First-principles data

| compound | symmetry | functional | remark | result |
|---|---|---|---|---|
| CuDy2Ge4O12 | P-1 | r2SCAN+U | 4f levels left out | energy above the hull (EAH) 18 meV atom⁻¹; D_calc 5.78 g/cm^3; net magnetisation without the 4f contribution 1 μB per formula unit |
| GdNaP4O12 | P2_1/c | r²SCAN | - | energy above the hull (EAH) 0.0 meV atom⁻¹; crystal binding energy relative to isolated atoms 5.57 eV atom⁻¹; D_calc 3.58 g/cm^3 |
| NpPa3Cs4S12 | Im-3m | r2SCAN+rVV10 | - | energy above the hull (EAH) 22 meV atom⁻¹; crystal binding energy relative to isolated atoms 5.04 eV atom⁻¹; D_calc 5.29 g/cm^3 |
| Cd2Rb2Se2S | C2/m | r2SCAN+rVV10 | - | energy above the hull (EAH) 16 meV atom⁻¹; crystal binding energy relative to isolated atoms 2.90 eV atom⁻¹; D_calc 4.53 g/cm^3 |
| C14H12Cl2Cu2N6 | C2/c | r2SCAN+rVV10 | - | energy above the hull (EAH) 267 meV atom⁻¹; crystal binding energy relative to isolated atoms 4.91 eV atom⁻¹; D_calc 2.15 g/cm^3 |
| Bi2Sr2Se5 | P-3m1 | r2SCAN+rVV10 | - | energy above the hull (EAH) 36 meV atom⁻¹; crystal binding energy relative to isolated atoms 3.77 eV atom⁻¹; D_calc 6.15 g/cm^3; ΔEf with SOC -1.215 eV atom⁻¹ |
| Ag6Se2ClF | R3 | r²SCAN | - | energy above the hull (EAH) 29 meV atom⁻¹; crystal binding energy relative to isolated atoms 2.87 eV atom⁻¹; D_calc 7.12 g/cm^3 |
| Pb2Cu10O16Se4Cl7 | Cm | r2SCAN+U+rVV10 | - | energy above the hull (EAH) 18 meV atom⁻¹; D_calc 4.62 g/cm^3; ΔEf with SOC -0.901 eV atom⁻¹ |
| MgRb6S4 | P6_3mc | r2SCAN+rVV10 | - | energy above the hull (EAH) 0.0 meV atom⁻¹; crystal binding energy relative to isolated atoms 3.12 eV atom⁻¹; D_calc 3.07 g/cm^3 |
| Li2CoS2O8 | P2_1/c | r2SCAN+U | - | energy above the hull (EAH) 0.0 meV atom⁻¹; D_calc 2.93 g/cm^3 |
| HgZnS2 | Pmc21 | r²SCAN | - | energy above the hull (EAH) 29 meV atom⁻¹; crystal binding energy relative to isolated atoms 2.54 eV atom⁻¹; D_calc 6.08 g/cm^3; ΔEf with SOC -0.590 eV atom⁻¹ |
| MgV4O20P4 | P-1 | r2SCAN+U | - | energy above the hull (EAH) 62 meV atom⁻¹; D_calc 3.40 g/cm^3 |